Simulation summary

We ran r²SCAN+U on a random alloy of Fe0.75Zn0.25Ta2O6 (space group P42/mnm) and found that its volume is 12 Å³ per atom. When Sc2TeS (space group P6_3/mmc, #194) (biaxially strained by -3.6% in the (0001) plane, cell otherwise fixed) is calculated with PBEsol, the N(E) within ~0.2 eV of E_F is 0.260 states/eV per atom, the energy difference ΔE with respect to the unstrained lattice is 35.15 meV/atom and the direction-averaged in-plane stress σ_ip (positive for tension) is -8.387 GPa.